Calculated properties

With PET-OMAD-S (machine-learned potential), we obtain for InGa<sub>3</sub>Al<sub>2</sub>N<sub>6</sub> in No. 25 a lowest optical phonon at the zone centre (negative if imaginary) of 89.71 cm⁻¹, a mean linear thermal expansion coefficient at 300 K of 3.577 10⁻⁶/K, a mean Grüneisen parameter at 300 K of 0.755, a heat capacity at constant pressure at 300 K of 210.2 J/(mol K) and an entropy at 298.15 K of 194.4 J/(mol K).
Calculations on LaMoN3 in R3c with r2SCAN, harmonic, at constant volume yield a harmonic heat capacity at 298 K by r2SCAN of 95.5 J/(mol K).
With r2SCAN+rVV10, we obtain for CuAu-ordered copper aluminum selenide (CuAlSe2) a vibrational entropy (50 K) of 22.0 J/(mol K), a vibrational entropy (100 K) of 55.2 J/(mol K), a vibrational entropy (200 K) of 107.2 J/(mol K), a vibrational entropy (298 K) of 142.8 J/(mol K), a vibrational entropy (600 K) of 209.6 J/(mol K) and a vibrational entropy (1000 K) of 260.0 J/(mol K).
With DFT-r2SCAN, we obtain for Ca<sub>2</sub>Y in No. 164 an energy above hull of 93 meV/atom, a cohesive energy of 2.67 eV/atom, a states at Fermi level of 1.30 per eV per atom, an unenhanced Sommerfeld coefficient of 9.21 mJ/(mol K²) and a density of 2.38 g/cm³.
With DFT-r2SCAN, we obtain for BaPdAg2Ga4 in R-3m an energy above hull of 133 meV/atom, a cohesive energy of 3.21 eV/atom, a states at Fermi level of 0.41 per eV per atom, an unenhanced Sommerfeld coefficient of 7.68 mJ/(mol K²) and a density of 7.40 g/cm³.
With PET-MAD, harmonic, on a structure that the potential relaxed and DFT didn't, we obtain for Sr3Nb2As4 in Pmn21 a ratio of the lowest phonon gap's upper edge to its lower (1 if there is no gap) by a learned potential of 1.03, a zero-point energy by a learned potential of 26.0 meV per atom and a vibrational entropy at 298 K by a learned potential of 343.8 J/(mol K).
Calculations on Sr2AuBi in Fm-3m with r2SCAN+rVV10, harmonic, at constant volume yield a harmonic heat capacity at 298 K by r2SCAN of 98.4 J/(mol K).
With r2SCAN+rVV10, harmonic, at constant volume, we obtain for LiYPtSn in F-43m a harmonic heat capacity at 298 K by r2SCAN of 92.8 J/(mol K).
When GdH2 (Fm-3m) is measured, the density is 7.08 g/cm³. Calculations on β-gadolinium dihydride (GdH2) with DFT-r2SCAN yield an energy above hull of 0.0 meV/atom, a cohesive energy of 3.64 eV/atom, a states at Fermi level of 0.23 per eV per atom, an unenhanced Sommerfeld coefficient of 1.65 mJ/(mol K²) and a density of 7.15 g/cm³.
With DFT-r2SCAN, we obtain for PdAl<sub>2</sub> in No. 225 a lowest optical phonon at the zone centre (negative if imaginary) of 242.8 cm⁻¹, a mean linear thermal expansion coefficient at 300 K of 9.477 10⁻⁶/K, a mean Grüneisen parameter at 300 K of 1.549, a heat capacity at constant pressure at 300 K of 69.96 J/(mol K) and an entropy at 298.15 K of 85.56 J/(mol K).
Calculations on Ca<sub>3</sub>LuTi<sub>4</sub>O<sub>12</sub> in No. 6 with r2SCAN+U yield an energy above hull of 2 meV/atom, a states at Fermi level of 0.16 per eV per atom, an unenhanced Sommerfeld coefficient of 7.6 mJ/(mol K²) and a density of 5.05 g/cm³.
With DFT-r2SCAN, we obtain for La<sub>2</sub>Pt<sub>2</sub>Ga in No. 65 an energy above hull of 86 meV/atom, a cohesive energy of 5.51 eV/atom, a states at Fermi level of 0.62 per eV per atom, an unenhanced Sommerfeld coefficient of 7.35 mJ/(mol K²), a density of 10.14 g/cm³ and a formation energy with spin-orbit coupling of -1.065 eV/atom.